Compound & Space group & Case & Functional & Result & experiment \\
\hline
ZrPt$_4$S$_7$Se$_3$ & P3m1 & +1.6% biaxial strain in the (0001) plane & HSE06 & calculated band-gap energy 0.2 eV & - \\
Ni3S2 & P-421m & - & r2SCAN & nearest-neighbour Ni–S distance 2.19 angstrom & - \\
Ti$_2$NbRu$_3$(110) surface & P4/mmm & 8.7 Å film & HSE06 & calculated band-gap energy 0.0 eV & - \\
NaCa$_2$Cl$_5$ & Cmcm & - & r2SCAN+rVV10 & Ca NQCC (absolute value) 0.914 MHz; highest nuclear quadrupole resonance frequency of calcium 0.176 MHz & - \\
Pd3As & I-4 & (101) surface, ending in Pd over Pd and PdAs and, on the other side, ending in As over Pd & r2SCAN & average surface energy 1.30 J/m^2; azimuthally averaged mean surface stress (tensile > 0) 1.6 N/m & - \\
BaSr2MgSi2O8 & P-3m1 & at 600 K & r2SCAN & grain-interior phonon thermal conductivity parallel to a at 100 nm grain size 1.5 W m⁻¹ K⁻¹; lattice thermal conductivity along the b axis within a single 100 nm grain 1.5 W m⁻¹ K⁻¹; lattice thermal conductivity κ$_L$ of an individual 100 nm crystallite along the c axis 1.5 W m⁻¹ K⁻¹ & - \\
AcMnTeO6 & Cc & - & r2SCAN+U & nearest-neighbour Te–O distance 1.89 angstrom; nearest-neighbour Mn–O distance 1.93 angstrom; nearest-neighbour Ac–O distance 2.50 angstrom & - \\
TiW$_2$ & P$\bar{3}$m1 & - & r2SCAN & interband part of Im ε(ω) at a photon energy of 3 eV 18; interband part of Im ε(ω) at a photon energy of 5 eV 25 & - \\
Ba$_2$GaSi$_3$ & Pmm2 & - & r2SCAN & mean atomic volume 26 A^3/atom & - \\
Pd$_2$HfGa & P6$_3$/mmc & - & r2SCAN & nearest-neighbour Pd–Ga distance 2.58 angstrom; nearest-neighbour Pd–Hf distance 2.83 angstrom & - \\
Zr$_8$N$_2$O(010) surface & C2/m & 7.6 Å film & r2SCAN & surface energy 2.1 J/m^2 & - \\
Cd3ZnTe4 & I-42m & holes & HSE06 with spin–orbit coupling & Seebeck coefficient (1e+18 cm⁻³ doping, 900 K) 616 μV K⁻¹; Seebeck coefficient (1e+19 cm⁻³ doping, 900 K) 419 μV K⁻¹; Seebeck coefficient (1e+20 cm⁻³ doping, 900 K) 229 μV K⁻¹; Seebeck coefficient (1e+21 cm⁻³ doping, 900 K) 88 μV K⁻¹ & - \\
Sc$_6$OsBi$_2$ & P$\bar{6}$2m & - & linear response in PBEsol, with spin-orbit coupling & EPC constant λ calculated with SOC 0.64 & - \\
Sc$_2$Mg$_2$Tc & I4/mmm & - & r2SCAN & ε$_1$ at 633 nm -2.2; imaginary part of the dielectric function at 633 nm 21 & - \\
InGaTe & P3m1 & - & r2SCAN+rVV10 & EFG V$_{zz}$ (In) -1.52 ×10²¹ V/m²; η of the EFG at In 0.00; In NQCC (absolute value) 28.4 MHz; highest nuclear quadrupole resonance frequency of indium 4.74 MHz; EFG V$_{zz}$ (Ga) -1.09 ×10²¹ V/m²; η of the EFG at Ga 0.00 & - \\
RhAsS(010) surface & Pca2$_1$ & 17.3 Å film & HSE06 & calculated band-gap energy 0.8 eV & bulk RhAsS (phase not stated): band gap = 1.2 eV \\